With DFT (PBEsol), we obtain for Hf5Mo [Cmmm, orthorhombic] a bulk modulus K of 122 GPa.
With r2SCAN meta-GGA, we obtain for Sr2RhSbO6 [P21/c, monoclinic] a bulk modulus K of 166 GPa.
With r2SCAN meta-GGA, we obtain for ZrCo6As4 [P-6m2] a bulk modulus K of 169 GPa.
Calculations on BaNiCu [P-6m2, hexagonal] with DFT (PBEsol) yield a bulk modulus K of 55 GPa.
With r²SCAN+rVV10, we obtain for Ag6Au2Te3S [C2, monoclinic] a bulk modulus K of 56 GPa.
With r2SCAN meta-GGA, we obtain for Co3Si7 [Im-3m, cubic] a bulk modulus K of 185 GPa.
Calculations on Zr3Si2 [P4/mbm] with r2SCAN meta-GGA yield a bulk modulus K of 138 GPa.
With r2SCAN meta-GGA, we obtain for rocksalt barium oxide a bulk modulus K of 76 GPa. When BaO (Fm-3m) is measured, the bulk modulus is 75.4 GPa (rock salt, 298 K, adiabatic, Hill average of single-crystal constants, ultrasonic pulse).